Calculated properties

KSmSe2 [R-3m] was studied in r2SCAN and r2SCAN+rVV10, where its optical dielectric constant equals 5.11, its ε_ion equals 6.91, its index of refraction equals 2.26, its birefringence δ equals 0.325, its R (below E_g) equals 0.149 and its α_e equals 16.4 Å³ per formula unit. Within HSEsol, In₅PAs₃Sb [No. 44] is found to have a calculated E_g^dir of 0.235 eV. AgB₂AsO₆ [No. 15] was studied in r2SCAN+rVV10, where its in-plane m_e* equals 0.65 m_0, its density of states effective mass for electrons equals 0.68 m_0, its conduction band effective density of states N_c at 300 K equals 1.4e+19 cm^-3, its energy of the next conduction band above the lowest one equals 2.41 eV, its effective mass of a hole (m*_h) equals 10 m_0 and its effective mass of holes within the layers equals 7.0 m_0. NbScSr₂O₆ [No. 12] was studied in r2SCAN, where its occupation n_3d per Sc atom equals 1.2, its Sc 3d-band center vs. VBM (occupied states) equals -2.42 eV, its occupation n_4d per Nb atom equals 2.5, its Nb 4d-band center vs. VBM (occupied states) equals -3.42 eV, its occupation n_2p per O atom equals 5.1 and its O 2p-band center vs. VBM (occupied states) equals -1.81 eV. Ba3V2S7 [P63] was studied in r2SCAN+rVV10, where its VBM offset between the two spin channels equals 0.76 eV and its absolute difference between majority- and minority-spin CBM energies equals 0.27 eV. Co₃Si₂ [No. 166] (on the lattice of Co3Ge2) was studied in MACE-MPA-0 (machine-learned potential), where its lowest q = 0 optical phonon frequency ν_opt (minus sign if imaginary) equals 49.61 cm-1. V₄Hf₂Ge₃C₃ [No. 15] was studied in r2SCAN, where its plasma energy equals 2.90 eV, its root-mean-square Fermi velocity equals 2.66 ×10⁵ m/s, its ρ·λ equals 17.4 ×10⁻¹⁶ Ω m², its plasma frequency along the direction where it is lowest equals 1.76 eV, its highest plasma frequency ω_p in any direction equals 3.37 eV and its ρ × λ (best axis) equals 13.5 ×10⁻¹⁶ Ω m². In4(P2S6)3 [P21/c] was studied in HSE06, where its calculated electronic band gap of a single layer equals 2.75 eV. Within r2SCAN+D3(BJ), Bi₂Ca₂O₇ [No. 12] is found to have a lowest q = 0 optical phonon frequency ν_opt (minus sign if imaginary) of -57.66 cm-1, a mean clamped-ion dielectric constant of 4.051 and an isotropically averaged refractive index n(λ → ∞) of 2.013. Ge₀.₁₈Si₀.₁Se₀.₅₁₁S₀.₂₀₉ glass was studied in a learned potential, where its mass density (ρ) equals 3.214 g/cm3, its number density of atoms equals 30.743 atoms/nm³ and its mean coordination number ⟨r⟩ equals 2.565. Within PET-OMAD-S (machine-learned potential), Au₂ZrHf [No. 47] is found to have a lowest q = 0 optical phonon frequency ν_opt (minus sign if imaginary) of 68.31 cm-1. P-type transport in GaSe₂ [No. 2] was studied in HSE06 + spin-orbit coupling, where its maximum S²σ/τ at 300 K equals 14 ×10¹⁰ W/(m K² s), its maximum S²σ/τ at 600 K equals 24 ×10¹⁰ W/(m K² s) and its maximum S²σ/τ at 900 K equals 30 ×10¹⁰ W/(m K² s).